First-principles data

Compound & Space group & Theory & Remark & Result \\
\hline
LiPO2F2 & Cc & PBE0 & - & unit cell volume (Z = 4) 322.6 Å³ \\
GeSi7 & C2/m & r2SCAN-L & - & unit cell volume (16 atoms) 345.8 Å³ \\
Al3P2As & I-4m2 & DFT-r2SCAN & - & unit cell volume 254.9 Å³; number of atoms in the cell 12 \\
Cs2Ba14Ti2O17 & P4/nmm & r2SCAN+rVV10 & - & unit cell volume (70 atoms) 1817 Å³; volume per atom 25.96 Å³ \\
CaNiSi2 & Cmcm & HISS & - & unit cell volume 275.0 Å³; number of atoms in the cell 16 \\
farringtonite (Mg3(PO4)2) & - & DFT-HSE06 & - & unit cell volume 319.3 Å³; number of atoms in the cell 26 \\
Mg5STe2Se2 & Cm & DFT-HSE06 & - & unit cell volume 562.9 Å³; number of formula units Z 2 \\
In3Al2P2As3 & Cm & DFT-PBEsol & - & unit cell volume (20 atoms) 497.6 Å³ \\
Ba2ScTaO6 & P4/mmm & PET-OMat-S (machine-learned potential) & - & unit cell volume 144.1 Å³; number of formula units Z 1 \\
CuHg2InSe4 & Cm & DFT-r2SCAN & - & unit cell volume (Z = 2) 431.0 Å³ \\
Y3ScIn4O12 & R3 & DFT-PBE & - & unit cell volume (hexagonal axes, Z = 3) 817.2 Å³ \\
CsCl-type YAg & - & DFT-PBEsol & - & unit cell volume (Z = 1) 45.98 Å³ \\
YZnSbO & P4/nmm & DFT-PBEsol & - & unit cell volume 151.6 Å³; number of atoms in the cell 8 \\
Pt5InGe & P4/mmm & DFT-PBEsol & - & unit cell volume (7 atoms) 112.8 Å³ \\
Li2BaI4 & C2/m & DFT-HSE06 & doubtful: two programs disagree under PBEsol & unit cell volume (Z = 2) 603.4 Å³ \\
Cd2HgSe2Te & Cm & Stillinger-Weber (force field) & - & unit cell volume 355.6 Å³; number of formula units Z 2 \\
K4BC7SCl & P3m1 & DFT-HSE06 & - & unit cell volume 295.0 Å³; number of atoms in the cell 14 \\
CaCu3Mn2Ru2O12 & C2/m & DFT-r2SCAN & - & unit cell volume (40 atoms) 392.0 Å³; volume per atom 9.800 Å³ \\
zinc-blende MgS & - & DFT (LDA) & - & unit cell volume (8 atoms) 175.0 Å³; volume per atom 21.87 Å³ \\
hexagonal Gd2O3 & - & rigid-ion Morse (force field) & - & unit cell volume 74.34 Å³; number of formula units Z 1 \\
FrCrF4 & P-62m & r2SCAN+U & - & unit cell volume (18 atoms) 323.1 Å³ \\
K2SiO3 & P2_1/c & AM05 & it relaxed far from the starting structure & unit cell volume (72 atoms) 1251 Å³; volume per atom 17.37 Å³ \\
SrNb3C6 & R3m & PET-MAD-S 1.6 (machine-learned potential) & - & unit cell volume (hexagonal axes) 378.6 Å³; number of formula units Z 3 \\
WPt3 & Pm-3n & EAM (force field) & - & unit cell volume (8 atoms) 130.1 Å³; volume per atom 16.26 Å³ \\